Simulation summary

MgNaAsO<sub>4</sub> (I-4) was studied in WC, where its unit cell volume (Z = 2) equals 215.5 Å³ and its volume per atom equals 15.40 Å³. the Zn-In compound Zn<sub>2</sub>In<sub>3</sub> (P4/mbm) was studied in r2SCAN meta-GGA, where its unit cell volume (Z = 2) equals 218.2 Å³. Within DFT (PBEsol), the cobalt iridium germanide CoIrGe<sub>2</sub> (P2<sub>1</sub>) is found to have a unit cell volume (Z = 2) of 107.4 Å³ and a volume per atom of 13.42 Å³. Cu<sub>3</sub>PSe<sub>4</sub> (copper selenophosphate) (Pmn2<sub>1</sub>) was studied in r2SCAN meta-GGA, where its unit cell volume equals 326.4 Å³ and its number of atoms in the cell equals 16. the tantalum phosphide Ta<sub>3</sub>P<sub>5</sub> (Cmcm) was studied in r2SCAN meta-GGA, where its unit cell volume (32 atoms) equals 605.4 Å³. Zn<sub>6</sub>S<sub>3</sub>Se<sub>2</sub>Te (P3m1) was studied in DFT (PBE), where its unit cell volume (12 atoms) equals 273.6 Å³. Mg<sub>2</sub>Ge<sub>2</sub>S<sub>3</sub>Te<sub>3</sub> (Cm) was studied in MACE-MPA-0 (machine-learned potential) (remark: doubtful: it relaxed to a cell whose proportions differ from the given one's by over 8%), where its unit cell volume (20 atoms) equals 527.0 Å³. quartz-type BAsO4 (P3121) was studied in r2SCAN meta-GGA, where its unit cell volume equals 186.3 Å³ and its number of atoms in the cell equals 18.